Simulation summary

Q: What does DFT-PBEsol give for TlRb<sub>2</sub>IBr<sub>2</sub> in P-3m1?
A: The net moment per formula unit is 0.00 μB.

Task: estimate the DFT (r2SCAN) result for RuTi<sub>4</sub>Ge in P-3m1 (remark: the magnetic order is undecided).
Answer: magnetic moment 0.00 μB per formula unit

Task: estimate the hybrid DFT (HSE06) result for HgMg<sub>3</sub>O<sub>4</sub> in Cm.
Answer: magnetic moment per formula unit 0.00 μB

Q: What does DFT (r2SCAN) give for Sn<sub>2</sub>BaSb<sub>2</sub> in R-3m?
A: The net magnetic moment is 0.00 μB per formula unit.

Q: What does v2-sregTM give for V<sub>2</sub>W<sub>2</sub>STe<sub>7</sub> in P3m1 (remark: another spin order may be lower)?
A: The magnetic moment is 1.98 μB per formula unit.

Q: What does WC give for NaFeF3 in Cmcm (remark: other calculations of this phase find no net moment)?
A: The total magnetic moment per formula unit is 4.0 μB.

Task: estimate the DFT (r2SCAN) result for K2Ga2Sb2O7 in P-3.
Answer: magnetic moment per formula unit 0.00 μB

Task: estimate the r2SCAN+rVV10 result for NaH<sub>4</sub>BO<sub>4</sub> in Pba2.
Answer: net magnetic moment 0.00 μB/formula unit

Task: estimate the DFT (r2SCAN) result for Al<sub>5</sub>MoBC<sub>3</sub> in P3m1.
Answer: net moment 0.00 μB per formula unit

Task: estimate the mBJ result for K2FeO4 in Cmcm (remark: another spin order may be lower).
Answer: magnetic moment per formula unit 2.00 μB

Task: estimate the DFT (r2SCAN) result for SnIn<sub>2</sub>MgO<sub>6</sub> in R3.
Answer: total magnetic moment 0.00 μB per formula unit

Q: What does DFT-PBEsol give for CdZr in P4/mmm?
A: The magnetic moment is 0.00 μB per formula unit.

Q: What does r2SCAN+rVV10 give for ThOBr<sub>2</sub> in R3m?
A: The total spin moment is 0.00 μB/formula unit.

Task: estimate the DFT (LDA) result for CrCuS<sub>2</sub> in P-3m1 (remark: another spin order may be lower).
Answer: magnetic moment 2.98 μB per formula unit

Task: estimate the DFT-PBE result for GaLiGe in P6<sub>3</sub>mc.
Answer: magnetic moment 0.00 μB/formula unit

Q: What does DFT-PBE give for NbTiO<sub>4</sub> in I-4m2?
A: The magnetic moment per formula unit is 0.6 μB.

Task: estimate the DFT (LDA) result for Al<sub>2</sub>FeLa<sub>3</sub>O<sub>9</sub> in P4/mmm (remark: another spin order may be lower).
Answer: net magnetic moment 3.20 μB per formula unit

Task: estimate the DFT (r2SCAN) result for SnPbNiNd in Cmcm (remark: 4f moments left out).
Answer: magnetic moment 0.00 μB per formula unit

Task: estimate the DFT (r2SCAN) result for Pt<sub>8</sub>IrV<sub>2</sub> in C2/m.
Answer: total spin moment per formula unit 1.70 μB

Q: What does hybrid DFT (HSE06) give for Sr2TiTa2WO12 in P3?
A: The total magnetic moment is 0.00 μB per formula unit.

Task: estimate the DFT (r2SCAN) result for Ba2CdAmO6 in Fm-3m.
Answer: net moment 0.00 μB per formula unit

Task: estimate the DFT (r2SCAN) result for Ga<sub>2</sub>Ir<sub>3</sub>Ti in Cmmm.
Answer: net moment 0.98 μB per formula unit

Q: What does DFT (r2SCAN) give for LuIn3O6 in Ia-3?
A: The net magnetic moment is 0.00 μB per formula unit.

Task: estimate the DFT (LDA) result for FeSe in P6<sub>3</sub>mc (remark: another spin order may be lower).
Answer: magnetic moment 1.18 μB per formula unit